First-principles data

Ni2MoS2Se4 (P3m1, trigonal); DFT-LDA; unit cell volume (Z = 1) 159.8 Å³
Sr7AgPd24O32 (Im-3, cubic); r2SCAN meta-GGA; volume of the unit cell 1586 Å³; number of formula units Z 2; volume per atom 12.39 Å³
SiC (P3m1, trigonal); DFT-LDA; conventional cell volume (Z = 3) 62.03 Å³; volume per atom 10.34 Å³
Sc4HfAs5 (Immm, orthorhombic); r2SCAN meta-GGA; unit-cell volume 405.0 Å³; number of atoms in the cell 20
TmCuTe2 (P2/m, monoclinic); r2SCAN meta-GGA; unit-cell volume (8 atoms) 218.8 Å³; volume per atom 27.35 Å³
ScNbN2I2 (P-6m2, hexagonal); rev-vdW-DF2; unit cell volume (6 atoms) 121.4 Å³; volume per atom 20.23 Å³
BiMn3O6 (P-1, triclinic); r2SCAN meta-GGA; cell volume 348.9 Å³; number of atoms in the cell 30
BeAs2 (C2/c); DFT (PBEsol); volume of the unit cell (Z = 16) 901.4 Å³